Q: What does r2SCAN+rVV10 give for a trigonal La2O3(01-11)/GeSb2Te4(0001) junction?
A: The ideal work of separation (W_sep) is 0.37 J/m2, the minimum distance across the interface d_min is 3.10 Å and the dipole-induced potential shift at the interface is -0.29 eV.

Q: What does r2SCAN+rVV10 give for CaAgTaS4 (space group Cmcm, orthorhombic)?
A: The highest phonon frequency ω_max is 471 1/cm, the frequency of the highest longitudinal optical (LO) mode at the Γ point is 471 1/cm, the average phonon frequency ⟨ω⟩ is 191 1/cm, the Debye temperature θD from the average phonon frequency is 366 K, the largest phonon band gap is 105 1/cm and the energy of zero-point lattice vibrations is 35.5 meV atom⁻¹.